Simulation summary

Compound	Symmetry	Case	Theory	Remark	Specific surface energy [J/m2]
SrPtP	I4₁md	(112) face	DFT-r2SCAN	-	0.8
YCo₂B₂	I4/mmm	(001) face, spin polarisation off	DFT-r2SCAN	-	2.0
BiSbBr₆	R3	(10-14) face	optB86b-vdW	-	0.2
HfZr₂N₃	P-3m1	(10-10) face, slab thickness = 8.4 Å	DFT-PBE	-	2.4
Ti₂NbCN₂	Immm	(001) face, slab thickness = 18.3 Å	DFT-PBEsol	-	2.7
CoAl (cobalt monoaluminide)	P-6m2	(11-20) face, slab thickness = 6.8 Å	DFT-PBEsol	-	2.3
Ba₂IrPtGa₂	P2₁	(110) face	r²SCAN+rVV10	-	0.8
Ba₂PdO₃	Immm	(010) face, slab thickness = 6.2 Å	r²SCAN+rVV10	doubtful: it includes the strain energy of another functional's geometry	1.2
wurtzite cadmium(II) sulfide	P6₃mc	(11-20) face, slab thickness = 10.3 Å	DFT-PBE	doubtful: it includes the strain energy of another functional's geometry	0.3
KTh₂N₃	P-3m1	(0001) face	r²SCAN+rVV10	-	0.8
Ga3PAs2	Imm2	(100) surface, 5.9 Å film	DFT-PBEsol	-	0.8
NiB	Cmcm	(111) surface, no spin	DFT-PBE	-	1.6
Sr-hardystonite (distrontium zinc disilicate)	-	(110) face	DFT-r2SCAN	-	1.2
Th₂BiSb₃	P-4m2	(111) face	r²SCAN+rVV10	-	0.9
RuB2	Pmmn	(100) surface	r²SCAN+rVV10	-	3.0
LaAl₂Ge₂	P-3m1	(0001) face	DFT-PBE	-	0.8
Ta3CN2	Amm2	(010) surface, 18.3 Å film	DFT-PBEsol	-	3.5
NbS₂ (niobium(IV) sulfide)	P4₂/mnm	(001) face, slab thickness = 6.6 Å	SevenNet-l3i5 (machine-learned potential)	-	0.7
Ho₂ScTaO₇	Imma	(110) face	DFT-r2SCAN	-	1.8
CaBe2Ge2	P4/nmm	(100) surface, 6.0 Å film	PET-OMAD-S (machine-learned potential)	-	1.0
CsIr₂GaSi	I4mm	(001) face, different surface termination	DFT-PBE	-	0.4
RbLaF₄	R-3m	(11-20) face, slab thickness = 6.2 Å	PET-MAD-S 1.6+D3(BJ) (machine-learned potential)	-	0.6
CaCl2-type platinic oxide	-	(100) face	DFT-r2SCAN	-	2.0
RhPt	R-3m	(11-20) face, slab thickness = 9.7 Å	PET-MAD-S 1.6 (machine-learned potential)	-	2.3